At the r2SCAN meta-GGA level, MoIr5 in P-62m shows an E_hull of 38 meV per atom, an atomisation energy per atom of 7.08 eV/atom, a density of states at the Fermi energy of 0.68 per eV per atom, a γ_band of 9.66 mJ/(mol K²), a D_calc of 20.38 g/cm3 and an E_form (SOC) of -0.197 eV/atom.

According to PET-OMAD-S (machine-learned potential), CsCl-type RuSi in Pm-3m has a mean coefficient of linear thermal expansion at T = 300 K of 9.677 10⁻⁶/K, a thermodynamic Grüneisen parameter γth at 300 K of 2.419, a constant-pressure heat capacity (Cp) at 300 K of 45.32 J/(mol K) and a S_298.15 of 49.96 J/(mol K).

According to r2SCAN meta-GGA, LaPd4Se2 in P42/mnm has an E_hull of 71 meV per atom, an atomisation energy per atom of 4.46 eV/atom, a density of states at the Fermi energy of 0.51 per eV per atom, a γ_band of 8.40 mJ/(mol K²) and a D_calc of 9.37 g/cm3.

According to r2SCAN meta-GGA, Zr5FePt2 in Pbam has an E_hull of 80 meV per atom, an atomisation energy per atom of 6.14 eV/atom, a density of states at the Fermi energy of 0.96 per eV per atom, a γ_band of 18.08 mJ/(mol K²), a D_calc of 9.47 g/cm3 and an E_form (SOC) of -0.585 eV/atom.

According to PBEsol+DMFT, Mn8B3C in P422 has a Sommerfeld parameter γ of 38.50 mJ/(mol K²).

According to r2SCAN+rVV10, glassy Te0.78Ge0.14As0.08 (remark: a learned potential made the glass) has a vibrational entropy at 300 K of 5.89 k_B per atom and an energy of zero-point motion of 18.8 meV per atom.

According to r2SCAN+U+rVV10, Cs2KCr2Cl7 in I4/mmm has an E_hull of 32 meV per atom, a density of states at the Fermi energy of 0.18 per eV per atom, a γ_band of 5.0 mJ/(mol K²) and a D_calc of 3.32 g/cm3.

According to PBEsol+DMFT, Co9B2Ge4 in I-42m (+4.5% uniaxial strain along [001], other dimensions held) has a Sommerfeld parameter γ of 68.44 mJ/(mol K²).